Computed values

According to r2SCAN, TiRhCoTl (I-4m2) has a magnetic moment of 0.00 μB per formula unit.

At the r2SCAN level, tetragonal Cr$_{2}$Au$_{3}$Cu (P4/mmm, No. 123) (remark: not the ground state) shows a net magnetic moment per formula unit of 8.27 μB.

At the MS1 level, cubic CoFe$_{7}$ (Fm$\bar{3}$m, No. 225) (remark: doubtful: the cells may be in different spin or electronic states, so their differences needn't come from the stated change; another spin order may be lower) shows a total magnetic moment of 1.69 μB/formula unit.

According to PBE+U, orthorhombic GdMnO$_{3}$ has a net moment per formula unit of 3.0 μB.

According to PBE, cubic PrCd$_{2}$ (Fd$\bar{3}$m, No. 227) (remark: 4f moments left out) has a net magnetic moment of 0.00 μB/formula unit.

According to PBE, orthorhombic SrPbNd$_{4}$O$_{8}$ (Amm2, No. 38) (remark: another spin order may be lower) has a net magnetic moment per formula unit of 12.00 μB.

At the r2SCAN level, Ti3O(PO4)3 (P21/m) shows a net magnetic moment of 0.00 μB per formula unit.

At the r2SCAN level, orthorhombic NiCrO$_{4}$ (Cmcm, No. 63) (remark: other calculations of this phase find no net moment) shows a net moment of 2.00 μB per formula unit.

At the r²SCAN+U level, tetragonal ZnCrO$_{4}$ (I$\bar{4}$, No. 82) shows a total spin moment per formula unit of 0.00 μB.

At the HSE06 level, hexagonal Zr$_{2}$N$_{2}$S (P6$_{3}$/mmc, No. 194) shows a total spin moment of 0.00 μB per formula unit.

At the r²SCAN+rVV10 level, CdAl2SiAs4 (I-4) shows a total spin moment per formula unit of 0.00 μB.

According to HSE06, monoclinic Pb$_{2}$Al$_{2}$O$_{5}$ (C2, No. 5) has a total spin moment of 0.00 μB/formula unit.

According to r2SCAN, KMn4AsSe3 (I-4m2) has a magnetic moment per formula unit of 0.00 μB.

According to WC, trigonal Cr$_{4}$Zn$_{2}$CAs (P$\bar{3}$m1, No. 164) has a total spin moment of 0.00 μB/formula unit.

At the r2SCAN level, tetragonal Be$_{4}$B (P4/nmm, No. 129) shows a net moment per formula unit of 0.00 μB.

According to r2SCAN, orthorhombic BaSn$_{2}$S$_{5}$ (Pccn, No. 56) has a magnetic moment per formula unit of 0.00 μB.

At the r²SCAN+U level, triclinic Na$_{2}$NiZr(P$_{2}$O$_{7}$)$_{2}$ (P1, No. 1) shows a total spin moment of 0.00 μB per formula unit.

According to r2SCAN, cubic MnCo$_{2}$Zn (Fm$\bar{3}$m, No. 225) (remark: other calculations of this phase find no net moment) has a total spin moment per formula unit of 5.93 μB.

At the r²SCAN+U+rVV10 level, monoclinic RbTiI$_{3}$ (C2/m, No. 12) shows a net moment of 0.00 μB/formula unit.

According to r²SCAN+U, orthorhombic Y$_{2}$MoO$_{5}$ (Pnma, No. 62) (remark: the magnetic order is undecided) has a net magnetic moment per formula unit of 2.0 μB.

According to r2SCAN, monoclinic Ba$_{2}$ThZrO$_{6}$ (P2$_{1}$/c, No. 14) has a total magnetic moment of 0.00 μB/formula unit.

At the r²SCAN+rVV10 level, cubic Ca$_{2}$SiSe$_{4}$ (Fd$\bar{3}$m, No. 227) shows a total magnetic moment per formula unit of 0.00 μB.

At the r²SCAN+U+rVV10 level, rhombohedral CdMn$_{3}$Br$_{8}$ (R$\bar{3}$m, No. 166) shows a magnetic moment per formula unit of 0.00 μB.

At the r2SCAN level, triclinic Zr$_{23}$S$_{32}$ (P1, No. 1) shows a net moment of 0.00 μB/formula unit.